{"formula": "Sn2GePb", "sg": "I-42d, No. 122", "xc": "BEEF-vdW", "V/N [Å3/atom]": 35.9}
{"formula": "SrY3Ir8", "sg": "R3m", "xc": "r2SCAN meta-GGA", "resistivity × MFP, worst axis [×10⁻¹⁶ Ω m²]": 20.2}
{"formula": "K3BiNi2O6", "sg": "C2/m", "xc": "r²SCAN+U shifted to the HSE06 gap", "E_onset (direct absorption, α = 1/μm) [eV]": 3.53, "theoretical energy difference ΔE (absorption onset minus band gap) [eV]": 0.71, "E_onset (direct absorption, α = 10/μm) [eV]": 4.11, "direct optical absorption coefficient α at λ = 589 nm [per μm]": 0.00, "ideal solar cell efficiency for a 0.5 μm thick absorber with direct absorption only [%]": 1.6}
{"formula": "hexagonal Hf5Si3(0001) on a hexagonal Ru(0001) substrate", "xc": "r²SCAN+rVV10", "work of separation [J m⁻²]": 4.69, "shortest nearest-neighbour distance across the interface [Å]": 2.37, "contact potential V_c [eV]": -0.884}